- trigonal Fr₃AmSb₂O₆ (P3̄m1, no. 164): r²SCAN ab-plane effective electron mass 2.5 m_0, effective electron mass in the c direction 6.5 m_0
- hexagonal W₄Fe₃ (P6/mmm, no. 191): r²SCAN Vzz at the Fe nucleus 2.32 ×10²¹ V/m², iron electric field gradient (EFG) asymmetry parameter 0.39
- monoclinic Nb₂MnSi₂ (C2/m, no. 12): r²SCAN 46 component of the elastic stiffness tensor in Voigt notation 1.3 GPa
- cubic double perovskite strontium aluminum niobate: HSE electronic dielectric constant 4.03
- tetragonal tungsten monoboride: HSE calculated energy gap 0.00 eV; vs experimental value: band gap 0 eV (a metal, no gap)
- Sr2AuP (Fm-3m): WC lowest Γ-point phonon frequency excluding acoustic modes (imaginary reported as negative) 81.23 cm⁻¹
- Ba2Sr3Ge2N6 (C2/c), (11-2) surface: r²SCAN specific surface energy 0.80 J/m²
- monoclinic Zr₂Pt₂S₂Te₅Se (Cm, no. 8): BEEF-vdW density of electronic states g(E) within roughly 0.4 eV on either side of the Fermi level 0.291 states/eV per atom
- orthorhombic YHfPt (Pnma, no. 62): r²SCAN interband part of Im ε(ω) at a photon energy of 3 eV 10, interband part of Im ε(ω) at a photon energy of 5 eV 11
- monoclinic Cu₂Ga₂SeS₃ (C2, no. 5), at T = 600 K: r²SCAN frequency at which the normalised accumulated lattice thermal conductivity reaches 50% 36 cm⁻¹, frequency at which the normalised accumulated lattice thermal conductivity reaches 90% 65 cm⁻¹
- tetragonal caesium tetrachloropalladate(II) (Cs₂PdCl₄) (P4/mmm, no. 123): r²SCAN + SOC r2SCAN+SOC band gap 1.89 eV
- Sr2GaSn2 (C2/m): r²SCAN N(EF) including spin-orbit coupling 0.23 per eV per atom
- orthorhombic Ga₃Al₂P₃S₃ (Pmm2, no. 25), Cr incorporated on the Ga sublattice, 2h site at (0.5, 0.17, 0.49), under the most favorable growth conditions for the defect: r²SCAN with HSE06 band edges defect formation energy at mid-gap 1.29 eV
- triclinic Ag(AsF₆)₂ (P1̄, no. 2): r²SCAN+rVV10 shifted to the HSE06 gap index of refraction at 589 nm for light polarized 41° from the c-axis 1.48, refractive index at 589 nm for light polarized at 21° to b 1.59, index of refraction at 589 nm for light polarized 49° from the c-axis 1.61
- tetragonal KMnSb (P4/nmm, no. 129): r²SCAN+rVV10 G-modulus 17 GPa, elastic modulus (E) 43 GPa
- Ge, Pt migration by the interstitial mechanism, diamond-cubic, charge 0: r²SCAN migration energy for three-dimensional diffusion 0.48 eV
- monoclinic CH₅S (Cc, no. 9): r²SCAN+rVV10 real permittivity ε′ at 633 nm -0.48, ε″(633 nm) 0.15
- orthorhombic Sc₃BO₆ (Cmc2₁, no. 36): r²SCAN position of the strongest infrared absorption band 855 cm⁻¹, integrated intensity of the strongest infrared absorption band 1125 km/mol, total integrated IR intensity 10654 km/mol, highest polar LO phonon frequency 982 cm⁻¹
- tetragonal LaYCu₂O₂Se₂ (P4mm, no. 99): r²SCAN mean Bader charge on lanthanum atoms 2.02 e, mean Bader charge on yttrium atoms 2.17 e, mean Bader charge on copper atoms 0.35 e, mean Bader charge on oxygen atoms -1.38 e, mean Bader charge on selenium atoms -1.06 e
- monoclinic KCeSiS₄ (P2₁, no. 4), at T = 300 K: r²SCAN+rVV10 third-order anharmonic force in classically sampled thermal configurations as a percent of the harmonic force 18, four-phonon percentage of the total scattering rate of heat-carrying phonons 9, percent of lattice heat conduction due to interband phonon tunneling 14
- monoclinic Nb₁₂WO₃₃ (C2, no. 5), (001) surface plane, outermost layer half a plane of O, subsurface O and Nb: r²SCAN occupied surface-state energy referenced to the valence band top 2.16 eV, mean in-plane tensile surface stress 1.7 N/m
- trigonal TbAlTeO₆ (P312, no. 149): r²SCAN Vzz at the O nucleus 10.0 ×10²¹ V/m², oxygen electric field gradient (EFG) asymmetry parameter 0.48, O quadrupolar coupling magnitude 6.20 MHz, highest nuclear quadrupole resonance frequency of oxygen 1.78 MHz
- rhombohedral Ca₂PdAl₃ (R3̄m, no. 166): GGA-PBEsol density of electronic states g(E) within roughly 0.4 eV on either side of the Fermi level 0.488 states/eV per atom
- monoclinic Ba₂Ag₂Te₃ (C2/m, no. 12): HSE calculated energy gap 1.94 eV